First-principles data

compound	symmetry	method	result
triclinic SeS7	P1	r²SCAN+rVV10	unit-cell volume 630.2 Å³; number of formula units Z 3
monoclinic CrTa4NbSi6	P2/m	HSE06	conventional cell volume 199.8 Å³; number of formula units Z 1
In3AlN3As	Pm	PBEsol	unit cell volume 138.0 Å³; number of formula units Z 1
rhombohedral Ti3V3Pt2	R32	HSE06	unit cell volume (hexagonal axes, Z = 3) 348.7 Å³; volume per atom 14.53 Å³
L10 NiCu	P4/mmm	AM05	volume of the conventional unit cell 21.54 Å³; number of formula units Z 1
YSc6AlN8	Pm	LDA	volume of the conventional unit cell (16 atoms) 176.6 Å³; volume per atom 11.04 Å³
orthorhombic ordered Ga0.2In0.6Al0.2N	Imm2	r2SCAN	conventional cell volume (20 atoms) 271.1 Å³
Cu5Si	P-62m	HSE06	unit cell volume 71.76 Å³; number of atoms in the cell 6
hexagonal TlNa2	P6/mmm	PET-OMAD-S (machine-learned potential)	unit cell volume 81.75 Å³; number of formula units Z 1
Ti2PtNiCu2Al2	P-4m2	rVV10	unit-cell volume 112.9 Å³; number of formula units Z 1
cubic CdRh2O4	Fd-3m	PBEsol	conventional cell volume 671.5 Å³; number of formula units Z 8
Cs4KCo2F12	P4/mmm	r²SCAN+U	conventional cell volume 360.2 Å³; number of atoms in the cell 19; volume per atom 18.96 Å³
orthorhombic In3AlP3As	Amm2	LDA	cell volume V 390.6 Å³; number of formula units Z 2
Pr6Y17Mg4Pt7	P63mc	PBEsol	unit cell volume (68 atoms) 1829 Å³
rhombohedral Sn2Te3	R-3m	r²SCAN+rVV10	unit cell volume (hexagonal axes) 476.2 Å³; number of formula units Z 3; volume per atom 31.75 Å³
cubic IrAgCuAl	F-43m	HSE06	volume of the unit cell (16 atoms) 224.8 Å³